Simulation summary

* Ta3VFe2 (P4/mmm): r²SCAN magnetic moment 0.0 μB per atom
* Li2ZnGeS4 (I-42m): r²SCAN magnetic moment 0.0 μB per atom
* pyrochlore Lu2Ti2O7 (Fd-3m): r²SCANh magnetic moment 0.0 μB per atom
* SnSbTe (R-3m): r²SCAN+rVV10 magnetic moment 0.0 μB per atom
* Ca3Al3N5 (P-1): HSE06 magnetic moment 0.0 μB per atom
* V2AgO6 (P-1), pressure: 4 GPa: PBEsol magnetic moment 0.0 μB per atom
* Ba3Ti4O9 (C2): r²SCAN+U magnetic moment 0.0 μB per atom
* Cd4CuO5 (R3m), at 8 GPa: r²SCAN magnetic moment 0.1 μB per atom